DFT results

MACE-MPA-0 (machine-learned potential) run on cubic TaCo4Cu (F-43m, No. 216) finished: conventional cell volume (Z = 4) = 290.0 Å³
SevenNet-l3i5 (machine-learned potential) run on tetragonal Ba2Ag3Se2S2 (I4/mmm, No. 139) finished: conventional cell volume (18 atoms) = 463.6 Å³
HSE06 hybrid DFT run on monoclinic MgZnSe2 (Cm, No. 8) finished: conventional cell volume = 197.7 Å³, number of atoms in the cell = 8
r²SCAN+rVV10 run on tetragonal BaCuVSe4 (I-4, No. 82) finished: conventional cell volume (14 atoms) = 349.2 Å³
mBEEF run on monoclinic Ca2MoRuO6 (C2/m, No. 12) finished: conventional cell volume = 226.7 Å³, number of formula units Z = 2
r2SCAN meta-GGA run on BiI2Cl (C2/m) finished: conventional cell volume = 668.6 Å³, number of formula units Z = 4
DFT (PBEsol) run on rhombohedral MgAl2SiO6 (R-3, No. 148) finished: conventional cell volume (hexagonal axes, 30 atoms) = 269.3 Å³, volume per atom = 8.976 Å³
DFT (PBE) run on ZrNbCN (P4/mmm) finished: conventional cell volume (4 atoms) = 46.95 Å³
r2SCAN meta-GGA run on cubic Na2SO4 (Fd-3m, No. 227) finished: conventional cell volume = 626.1 Å³, number of formula units Z = 8, volume per atom = 11.18 Å³
r²SCAN+U run on tetragonal CuNiTeO6 (P42nm, No. 102) finished: conventional cell volume (18 atoms) = 183.2 Å³, volume per atom = 10.18 Å³
r2SCAN meta-GGA run on orthorhombic CrMnP2 (Pmn21, No. 31) finished: conventional cell volume = 111.4 Å³, number of formula units Z = 2, volume per atom = 13.93 Å³
MACE-MPA-0 (machine-learned potential) run on orthorhombic Ba2ZnO3 (Immm, No. 71) finished: conventional cell volume = 212.9 Å³, number of formula units Z = 2, volume per atom = 17.74 Å³
r2SCAN meta-GGA run on orthorhombic TaO2Cl (Cmcm, No. 63) finished: conventional cell volume (16 atoms) = 297.9 Å³
r2SCAN meta-GGA run on K2NaAgO2 (P-4m2) finished: conventional cell volume (Z = 1) = 100.5 Å³
r2SCAN meta-GGA run on TiBeP (P4/nmm) finished: conventional cell volume = 72.54 Å³, number of formula units Z = 2
DFT (PBEsol) run on monoclinic RbFeS2 (C2/c, No. 15) finished: conventional cell volume (16 atoms) = 397.1 Å³
PET-MAD-S 1.6 (machine-learned potential) run on cubic In4SnTe4 (Pa-3, No. 205) finished: conventional cell volume = 2488 Å³, number of atoms in the cell = 72
r²SCAN+rVV10 run on tetragonal CoGa2 (P4/mmm, No. 123) finished: conventional cell volume = 43.38 Å³, number of atoms in the cell = 3
r2SCAN meta-GGA run on tetragonal Rh3SnB (I4/mcm, No. 140) finished: conventional cell volume = 278.4 Å³, number of atoms in the cell = 20
HSE06 hybrid DFT run on cubic CaMg3F8 (Pm-3m, No. 221) finished: conventional cell volume (12 atoms) = 131.0 Å³, volume per atom = 10.92 Å³
DFT-LDA run on Sr4CoAg3 (R-3m) (remark: not the ground state) finished: conventional cell volume (hexagonal axes, Z = 3) = 581.6 Å³, volume per atom = 24.23 Å³
r2SCAN meta-GGA run on tetragonal CuHg2AlSe4 (I-4, No. 82) finished: conventional cell volume = 403.7 Å³, number of atoms in the cell = 16
r2SCAN meta-GGA run on orthorhombic Ba2ZnNiO5 (Amm2, No. 38) finished: conventional cell volume (36 atoms) = 527.0 Å³
PBEsol+U run on CaBi2TiO6 (R3) finished: conventional cell volume (hexagonal axes, 30 atoms) = 418.7 Å³